| compound | space group | system | method | remark | result |
|---|---|---|---|---|---|
| Ca2RuIn | C2/m | - | r2SCAN | - | enthalpy of formation -0.2 eV atom⁻¹ |
| cubic HfNiRhSn | F$\bar{4}$3m, #216 | - | r2SCAN | - | unit-cell parameter a 6.360 Å; mass per unit volume 11.85 g/cm³; mean NN distance 2.754 Å; minimum atomic pair distance r$_{min}$ 2.754 Å |
| hexagonal Al$_{6}$Au$_{3}$La$_{2}$ | P$\bar{6}$2m, #189 | - | r2SCAN | - | DOS at the Fermi level (SOC included) 0.53 per eV per atom |
| tetragonal RhSn$_{2}$SrZn | P4/nmm, #129 | - | r2SCAN | - | hyperbolic window width 0.00 eV; mean imaginary part of the interband dielectric function from 800 to 2500 nm 30 |
| rhombohedral Mg$_{2}$O$_{6}$TaV | R3, #146 | - | r²SCAN+U and HSE06 | - | stiffness matrix element C$_{15}$ 7.0 GPa |
| tetragonal PdS (palladium monosulfide) | P4$_{2}$/mmc, #131 | - | r2SCAN | - | shear modulus 21 GPa; Young's modulus E 60 GPa |
| rhombohedral Co$_{3}$Ni$_{3}$W$_{2}$ (10$\bar{1}$0) | R32, #155 | 9.7-Å-thick slab | WC | - | work function 4.4 eV |
| SnO$_{2}$-In$_{2}$O$_{3}$-HfO$_{2}$-ZnO glass (molar ratio 57.6:13:19.2:10.2) | - | - | r²SCAN+rVV10 | a learned potential made the glass; this method failed its lab check; its conductivities tend to be low | Allen-Feldman thermal conductivity at 600 K 0.919 W/mK |
| orthorhombic AlGaInSb$_{3}$ | Imm2, #44 | - | r²SCAN+rVV10 | - | dω/dP of the highest-frequency phonon 6.4 cm-1/GPa; mode Grüneisen parameter γ(ω$_{max}$) 1.04; lowest Grüneisen parameter among modes from 50 cm-1 upward -1.1; bulk modulus (K) 53 GPa |
| monoclinic CrP$_{3}$O$_{9}$ (chromium(III) metaphosphate) | P2$_{1}$/c, #14 | at T = 600 K | r²SCAN+U | - | 3rd-order/2nd-order force ratio in percent for thermal displacements with classical statistics 18 |
| conichalcite calcium copper arsenate hydroxide | - | - | HSE06 | - | theoretical energy gap 4.0 eV |
| Ir2PdGe3 | P4/mmm | - | PBEsol | - | lowest zone-center optical phonon frequency (negative if imaginary) 31.96 cm^-1 |
| orthorhombic Al$_{3}$Cu$_{12}$Ti | Fmm2, #42 | uniaxial ε_[100] = +1%, ε$_{⊥}$ = 0 | r2SCAN | - | average DOS within approximately ±0.4 eV of the Fermi level 0.300 states/eV per atom; energy difference ΔE with respect to the unstrained lattice 0.913 meV per atom; σ (uniaxial, tension positive) 2.716 GPa |
| VWCN | P3m1 | - | PET-MAD-S 1.6 (machine-learned potential) | - | lowest zone-center optical phonon frequency (negative if imaginary) 88.32 cm^-1 |
| rhombohedral Al$_{3}$PdTi$_{2}$ | R$\bar{3}$m, #166 | - | EAM (force field) | doubtful: it relaxed to a cell whose proportions differ from the given one's by over 8% | lowest zone-center optical phonon frequency (negative if imaginary) -72.88 cm^-1 |
| trigonal Sr$_{3}$Ga$_{3}$TaSi$_{2}$O$_{14}$ (strontium tantalum gallium silicate) | P321, #150 | - | HSE06 | - | theoretical smallest direct gap 5.90 eV; theoretical band gap with SOC 5.81 eV; theoretical smallest direct gap including spin–orbit coupling (SOC) 5.89 eV |
| monoclinic ordered BeSiAs$_{1.5}$P$_{0.5}$ | C2, #5 | Si$_{Be}$ center | r²SCAN with HSE06 band edges | further charges may be stable | (2+/+) defect level above the top of the valence band 1.39 eV; (2+/+) defect level below the bottom of the conduction band 0.21 eV; (+/0) defect level above the top of the valence band 1.43 eV; donor ionization energy (+/0) 0.17 eV |
| orthorhombic C$_{2}$N$_{2}$O$_{3}$ | Pnma, #62 | - | r²SCAN+D3(BJ) | - | effective mass of electrons 1.84 m₀ |
| RbPO3 | Cmcm | - | r²SCAN shifted to the HSE06 gap | - | refractive index along the a axis at 589 nm 1.50; RI at 589 nm (along b) 1.49; refractive index n in the crystallographic c direction at λ = 589 nm 1.48 |
| monoclinic K$_{2}$Mn$_{3}$S$_{4}$ | P2/c, #13 | - | r2SCAN | - | stiffness matrix element C$_{11}$ 49.6 GPa; stiffness matrix element C$_{12}$ 13.1 GPa; stiffness matrix element C$_{13}$ 20.2 GPa; stiffness matrix element C$_{22}$ 55.5 GPa; stiffness matrix element C$_{23}$ 21.7 GPa; stiffness matrix element C$_{33}$ 51.0 GPa |
| tetragonal Ge$_{2}$LaPtZn | I$\bar{4}$m2, #119 | - | r2SCAN | - | worst-axis ρ$_{0λ}$ 23.7 ×10⁻¹⁶ Ω m² |
| Cmcm ZrSi(010) on Fm-3m CsH(110) | - | - | r²SCAN+rVV10 with HSE06 band edges | this method failed a lab check: a barrier's change between two metals on one substrate | n-SBH 0.831 eV; p-SBH 2.39 eV |
| orthorhombic ordered Hg$_{0.5}$Zn$_{0.5}$Se | Pmn2$_{1}$, #31 | hole carriers | r²SCAN with spin–orbit coupling | The undoped crystal's own electrons and holes change the coefficient by 10 μV/K or more up to 10¹⁹ per cm³ at 600 K and up to 10¹⁹ at 900 K, and the second set's often at heavier doping and lower temperature too. Those values, of which some even have their sign reversed, hang on the gap, and on giving electrons and holes the same relaxation time. r2SCAN usually makes a gap too narrow | thermopower at room temperature for a doping level of 1e+18 cm⁻³ 460 uV/K; thermopower at room temperature for a doping level of 1e+19 cm⁻³ 272 uV/K; thermopower at room temperature for a doping level of 1e+20 cm⁻³ 123 uV/K; thermopower at room temperature for a doping level of 1e+21 cm⁻³ 35 uV/K |
| CaPbF6 | R-3 | - | HSE06+BSE | - | E$_{b}$ (lowest direct exciton) 3.102 eV; lowest dipole-allowed exciton energy 3.446 eV; BSE refractive index at 589 nm 1.564 |
| Ba4CuPt7 | C2221 | middle pair | GAM | - | average DOS within approximately ±0.4 eV of the Fermi level 0.426 states/eV per atom |
| beta-gallium sesquioxide | C2/m, #12 | In$_{Ga}$-S$_{O}$ | HSE06 | - | pairing energy for In$_{Ga}^{0}$ + S$_{O}^{2+}$ ⇌ (In$_{Ga}$-S$_{O}$)$^{2+}$ (isolated defects minus complex) -0.04 eV; pairing energy for In$_{Ga}^{0}$ + S$_{O}^{0}$ ⇌ (In$_{Ga}$-S$_{O}$)$^{0}$ (isolated defects minus complex) -0.10 eV |
| cubic perovskite CsCaF3 | Pm-3m | interstitial H | DD-RSH-CAM | - | (+/-) defect level above the top of the valence band 8.94 eV; (+/-) defect level below the bottom of the conduction band 3.96 eV |
| SnPtGe | F-43m | neutral Sn vacancy, 24-atom cell | MS-B86bl | - | average DOS within approximately ±0.4 eV of the Fermi level 0.352 states/eV per atom |
| NiPt5In2 | I4/mmm | - | r2SCAN | - | bulk modulus B$_{0}$ 210 GPa |
| triclinic C$_{38}$H$_{32}$O$_{4}$Si$_{4}$ | P$\bar{1}$, #2 | - | HSE06 | - | theoretical smallest direct gap 3.71 eV; theoretical band gap with SOC 3.54 eV |
| rhombohedral AlCr$_{3}$Nb$_{2}$ | R$\bar{3}$m, #166 | - | r2SCAN | - | mean atomic volume 14 Å3/atom |
| hexagonal GePbSn$_{2}$ | P$\bar{6}$m2, #187 | biaxial ε$_{∥}$ = +1.6%, (10$\bar{1}$0) plane | PBEsol | - | mean atomic volume 34 Å3/atom |